Simulation summary

r²SCAN gives TiVPt2 (space group P4/mmm, tetragonal) a R at λ = 450 nm of 55 %, a R at λ = 550 nm of 60 %, a R at λ = 633 nm of 64 % and a R at λ = 650 nm of 64 %.

r²SCAN predicts that MgHf2C (space group P63/mmc) has a calculated E_g (with SOC) of 0.00 eV.

r²SCAN predicts that ZrTi2PdO (space group I4/mcm, tetragonal) has an E_form of -1.45 eV/atom.

HSE06 gives CaCoTeO6 (space group Cc, monoclinic) a calculated bandgap of 2.93 eV.

PBEsol gives AgGa2Al5 (space group Fmmm, orthorhombic) a softest optical mode frequency at q = 0 (negative if unstable) of 54.56 cm⁻¹.

r²SCAN predicts that Co2FePdSe6 (space group R3, rhombohedral) has a mean atomic volume of 17.9 Å³ per atom.

r²SCAN predicts that Y4Rh9Si5 (space group R-3m) has a density ρ of 8.06 g/cc, an E_compound − E_competing phases of 27 meV atom⁻¹, an atomisation energy per atom of 6.01 eV/atom and a DOS(E_F) of 0.43 per eV per atom.

r²SCAN predicts that SrMgP2O7 (space group P21/c) (at 300 K) has a lattice thermal conductivity κ_L in the a direction of 2.5 W m-1 K-1, a lattice thermal conductivity along the b axis of 2.4 W m-1 K-1 and a κ_L,c of 2.1 W m-1 K-1.

r2SCAN+rVV10 predicts that Ba2LaTe3 (space group P-3m1, trigonal) has a L* value of 46, an a* of -6, a b* (CIELAB color) of -14 and a CIELAB chroma of 15.

r2SCAN shifted to the HSE06 gap predicts that CsTlZrF6 (space group P312, trigonal) has a static index of refraction (electronic only) of 1.51, a high-frequency dielectric constant of 2.28, a RI at 589 nm of 1.53, a zero-frequency electronic birefringence Δn(0) of 0.025, a double refraction for 589 nm light of 0.025 and an Abbe number (ν_d) of 46.

r²SCAN predicts that the (0 1 -1) surface plane of Ag3Cu3P2S8 (space group P1, triclinic) (AgS termination above AgS and Cu, from the bulk band edges) has a VBM depth below vacuum of 5.08 eV.

r²SCAN predicts that Cd5HgSe6 (space group P3m1, trigonal) has a softest optical mode frequency at q = 0 (negative if unstable) of 18.30 cm⁻¹, a κ_l,avg (300 K) of 2.079 W m-1 K-1, a lattice contribution to the thermal conductivity normal to the c axis at room temperature of 2.367 W m-1 K-1 and an isotopically pure lattice thermal conductivity κ_pure at room temperature, averaged over x, y and z of 2.103 W m-1 K-1.